Computed values

1. Mg6As (Pmmn): r2SCAN meta-GGA unit cell volume 1609 Å³, number of atoms in the cell 70